{"formula": "Se2O5", "sg": "P21/c", "xc": "r2SCAN+rVV10 and r2SCAN", "Raman shift Δν̃ of the most intense peak [cm-1]": 208, "Raman peak area percent (strongest line)": 16, "Raman efficiency dS/dΩ of the most intense line [×10⁻⁹ per cm per sr]": 880, "sum of the scattering efficiencies of all Raman lines [×10⁻⁹ per cm per sr]": 5400, "average electronic dielectric constant": 3.40}
{"formula": "Sr₂Ir₄Ga₃Ge", "sg": "P4̄m2, no. 115", "xc": "DFT-r2SCAN", "interband contribution to ε2 at 0.5 eV": 48, "interband contribution to ε2 at 0.75 eV": 31, "interband contribution to ε2 at 1 eV": 22, "interband contribution to ε2 at 1.25 eV": 25, "interband contribution to ε2 at 1.5 eV": 29, "interband contribution to ε2 at 2 eV": 23}
{"formula": "non-crystalline As₁₈Se₄₃S₃₉ (at.%)", "xc": "r2SCAN+rVV10", "remark": "a learned potential made the glass", "harmonic vibrational heat capacity per unit mass at 100 K [J/(g K)]": 0.262, "harmonic vibrational heat capacity per unit mass at 150 K [J/(g K)]": 0.320, "harmonic vibrational heat capacity per unit mass at 200 K [J/(g K)]": 0.352, "harmonic vibrational heat capacity per unit mass at 250 K [J/(g K)]": 0.372, "harmonic vibrational heat capacity per unit mass at 300 K [J/(g K)]": 0.384, "harmonic vibrational heat capacity per unit mass at 400 K [J/(g K)]": 0.397}
{"formula": "Sr₅Al₉", "sg": "R3̄m, no. 166", "xc": "DFT-r2SCAN", "resistivity at 300 K with current parallel to a [μΩ cm]": 30, "ρc(300 K) [μΩ cm]": 180}
{"formula": "HfNb₅Pd₄Al₆", "sg": "Amm2, no. 38", "xc": "DFT-PBEsol", "E_form [eV per atom]": -0.32}
{"formula": "Ni₃RhS₆", "sg": "R3, no. 146", "xc": "DFT-HSE06", "computed energy gap for one spin direction [eV]": 1.51}
{"formula": "GaAsO₃", "sg": "Cm, no. 8", "xc": "DFT-r2SCAN", "average LO phonon energy [meV]": 72}
{"formula": "titanium tin carbide MAX phase", "xc": "DFT-PBE", "C33 [GPa]": 255, "C44 [GPa]": 93.5, "C66 [GPa]": 89.3}